DFT results

Task: estimate the r²SCAN+rVV10 result for Cl8 I3 Sb1 (No. 2).
Answer: density 3.50 g/cm^3, decomposition energy (negative if stable) -14 meV per atom and cohesive energy per atom 2.07 eV atom⁻¹

Q: What does r²SCAN+rVV10 give for KBaGaTe5 (potassium barium gallium telluride) (No. 140)?
A: The density is 5.41 g/cm^3, the decomposition energy (negative if stable) is 17 meV per atom and the cohesive energy per atom is 3.28 eV atom⁻¹.

Task: estimate the r2SCAN meta-GGA result for MnAlSi (manganese aluminum silicide) (No. 43).
Answer: density 4.93 g/cm^3 and cohesive energy per atom 4.09 eV atom⁻¹

Q: What does r2SCAN meta-GGA give for CaTa4C5 (calcium tantalum carbide) (No. 166)?
A: The density is 11.48 g/cm^3, the cohesive energy per atom is 7.73 eV atom⁻¹ and the N(E_F) is 0.189 per eV per atom.

Q: What does r2SCAN meta-GGA give for YRu3Si2 (yttrium ruthenium silicide) (No. 191)?
A: The density is 7.77 g/cm^3, the decomposition energy (negative if stable) is 113 meV per atom, the cohesive energy per atom is 6.09 eV atom⁻¹ and the N(E_F) is 0.59 per eV per atom.

Task: estimate the r2SCAN meta-GGA result for La2Al2O5(OH) (Fmm2) (no spin).
Answer: density 6.27 g/cm^3, cohesive energy per atom 6.09 eV atom⁻¹ and N(E_F) 0.162 per eV per atom

Task: estimate the r²SCAN+rVV10 result for Ag1 F9 Sb1 (No. 1).
Answer: density 4.53 g/cm^3, decomposition energy (negative if stable) 65 meV per atom and cohesive energy per atom 2.97 eV atom⁻¹

Q: What does r2SCAN meta-GGA give for intermetallic Y3Pt4 (No. 148)?
A: The density is 12.12 g/cm^3, the decomposition energy (negative if stable) is -3 meV per atom, the cohesive energy per atom is 6.31 eV atom⁻¹ and the N(E_F) is 0.35 per eV per atom.

Task: estimate the r2SCAN meta-GGA result for CsLiBr2 (cesium lithium bromide) (No. 129).
Answer: density 3.72 g/cm^3, decomposition energy (negative if stable) -4 meV per atom and cohesive energy per atom 3.12 eV atom⁻¹

Task: estimate the vdW-DF3-opt2 result for AgAuTe4 (silver gold telluride) (No. 13).
Answer: density 8.08 g/cm^3, decomposition energy (negative if stable) -12 meV per atom and N(E_F) 0.15 per eV per atom
As measured, AgAuTe4 (P2/c) has a density of 8 g/cm³ (sylvanite).

Q: What does r2SCAN meta-GGA give for intermetallic YbZnIn (No. 194)?
A: The density is 8.64 g/cm^3, the decomposition energy (negative if stable) is 6 meV per atom, the cohesive energy per atom is 2.44 eV atom⁻¹ and the N(E_F) is 0.69 per eV per atom.

Q: What does r²SCAN+rVV10 give for intermetallic K3Au3Bi2 (No. 166)?
A: The density is 7.78 g/cm^3, the decomposition energy (negative if stable) is -19 meV per atom and the cohesive energy per atom is 2.82 eV atom⁻¹.

Q: What does r2SCAN meta-GGA give for CsTiF4 (cesium titanium fluoride) (No. 129)?
A: The density is 4.14 g/cm^3, the decomposition energy (negative if stable) is -34 meV per atom and the cohesive energy per atom is 5.01 eV atom⁻¹.

Task: estimate the r2SCAN meta-GGA result for CsKTe (cesium potassium telluride) (No. 62).
Answer: density 3.58 g/cm^3, decomposition energy (negative if stable) -31 meV per atom and cohesive energy per atom 2.53 eV atom⁻¹

Task: estimate the r2SCAN meta-GGA result for intermetallic Th6ScHg3 (No. 186).
Answer: density 11.29 g/cm^3, decomposition energy (negative if stable) 122 meV per atom, cohesive energy per atom 4.21 eV atom⁻¹ and N(E_F) 1.22 per eV per atom

Q: What does r²SCAN+U give for Cs2LiMnO4 (cesium lithium manganese oxide) (No. 36)?
A: The density is 4.39 g/cm^3.

Q: What does r2SCAN meta-GGA give for Ca2Pt3Si (calcium platinum silicide) (No. 166)?
A: The density is 10.72 g/cm^3, the cohesive energy per atom is 5.38 eV atom⁻¹ and the N(E_F) is 0.44 per eV per atom.

Q: What does r2SCAN meta-GGA give for RbGdPt6B2 (rubidium gadolinium platinum boride) (No. 191)?
A: The density is 11.26 g/cm^3, the cohesive energy per atom is 5.66 eV atom⁻¹ and the N(E_F) is 0.28 per eV per atom.

Q: What does r2SCAN meta-GGA give for Sr4MgRe2O12 (R-3m)?
A: The density is 6.58 g/cm^3 and the cohesive energy per atom is 5.72 eV atom⁻¹.

Task: estimate the r2SCAN meta-GGA result for Ruddlesden–Popper Sr3Co2O5Cl2.
Answer: density 4.82 g/cm^3 and cohesive energy per atom 4.92 eV atom⁻¹

Q: What does r2SCAN meta-GGA give for Ti3Fe5Si2 (titanium iron silicide) (No. 127)?
A: The density is 6.17 g/cm^3, the decomposition energy (negative if stable) is 245 meV per atom, the cohesive energy per atom is 4.93 eV atom⁻¹ and the N(E_F) is 0.74 per eV per atom.

Task: estimate the r2SCAN meta-GGA result for H1 N1 Si1 (No. 198).
Answer: density 2.58 g/cm^3 and cohesive energy per atom 4.57 eV atom⁻¹

Q: What does r²SCAN+D4 give for Ag2HgS2 (Pnnm)?
A: The density is 7.00 g/cm^3 and the decomposition energy (negative if stable) is 46 meV per atom.
Measurements on Ag2HgS2 (imiterite, P21/c) find a density of 7.85 g/cm³.

Task: estimate the r2SCAN meta-GGA result for intermetallic PtAgPb (No. 63).
Answer: density 14.08 g/cm^3, cohesive energy per atom 3.90 eV atom⁻¹ and N(E_F) 0.31 per eV per atom